Simulation summary

formula, symmetry, method, cell volume V (8 atoms) [Å³]
2H-AlCuO2, P63/mmc, GGA-PBEsol, 79.24